DFT results

formula, space group, case, functional, remark, result
trigonal CuScS2 (copper scandium sulfide), No. 156, -, r²SCAN, -, shear modulus G 41 GPa; E-modulus 107 GPa
orthorhombic Ti4Mn4AlH2 (titanium manganese aluminum hydride), No. 63, -, r²SCAN, -, volumetric mass density 5.28 g cm⁻³; energy of cohesion 3.91 eV/atom; density of states at the Fermi energy 0.63 per eV per atom
tetragonal La-Zn-Al-Sn compound La2Zn4Al3Sn, No. 115, -, r²SCAN, -, imaginary dielectric function ε_2 (interband only) at 0.5 eV 68; imaginary dielectric function ε_2 (interband only) at 0.75 eV 46; imaginary dielectric function ε_2 (interband only) at 1 eV 35; imaginary dielectric function ε_2 (interband only) at 1.25 eV 31; imaginary dielectric function ε_2 (interband only) at 1.5 eV 30; imaginary dielectric function ε_2 (interband only) at 2 eV 28
orthorhombic Y-Fe-Ni-Al compound Y2FeNiAl4, No. 38, -, r²SCAN, -, DOS at E_F 0.57 per eV per atom
orthorhombic AgAlP2S6, No. 43, "Br substitutional on S, site 16b at 0.02 0.24 0.5, in the growth that favours it most", r2SCAN with HSE06 band edges, further charges may be stable, defect formation energy E^f for a mid-gap Fermi level 1.58 eV
Pb on InGaAs2(001), -, -, r²SCAN, -, interface energy 0.48 J/m^2
Rb2MnCrS4, Fddd, -, r2SCAN+rVV10, -, rms displacement of Cr along the a axis at 298 K 0.098 Å; r.m.s. amplitude of vibration of chromium parallel to the b axis at 298 K 0.125 Å; rms displacement of Cr along c at 298 K 0.131 Å; rms displacement of S along the a axis at 298 K 0.122 Å; r.m.s. amplitude of vibration of sulfur parallel to the b axis at 298 K 0.152 Å; rms displacement of S along c at 298 K 0.153 Å
monoclinic C14H17NO3, No. 9, -, r2SCAN + SOC, -, VB spin splitting 0.00 meV; spin splitting of the conduction band 0.00 meV